DFT results

We ran r²SCAN on Mn2FePd8 (#12) and found that its largest magnetic moment from the spin density integrated over an atomic sphere is 4.13 μ_B.
We ran r2SCAN+U+rVV10 on CsKCoI4 (P21/m) and found that its largest magnetic moment from the spin density integrated over an atomic sphere is 2.57 μ_B.
When MgV4Sb2(PO4)6 (#5) is calculated with r2SCAN+U, the largest magnetic moment from the spin density integrated over an atomic sphere is 2.20 μ_B and the energy of the most stable non-altermagnetic spin configuration with respect to the most stable altermagnetic one is -0.8 meV per magnetic atom.
We ran r2SCAN+U on CaVP2O7 (#2) and found that its largest magnetic moment from the spin density integrated over an atomic sphere is 2.31 μ_B.
When La2Co2O5 (#62) is calculated with r2SCAN+U, the largest magnetic moment from the spin density integrated over an atomic sphere is 2.51 μ_B, the mean spin-splitting energy over the uppermost 1 eV of the occupied bands is 0.021 eV, the avg. spin splitting (CBM to CBM + 1 eV) is 0.008 eV and the energy of the most stable non-altermagnetic spin configuration with respect to the most stable altermagnetic one is 4.1 meV per magnetic atom.
We ran r²SCAN on Zr2FeAg (P4/mmm) and found that its largest magnetic moment from the spin density integrated over an atomic sphere is 1.94 μ_B.
When Y4CoSe2S (#10) is calculated with r²SCAN, the largest magnetic moment from the spin density integrated over an atomic sphere is 1.17 μ_B.
When YZrCu4 (#123) is calculated with r²SCAN, the largest magnetic moment from the spin density integrated over an atomic sphere is 0.19 μ_B.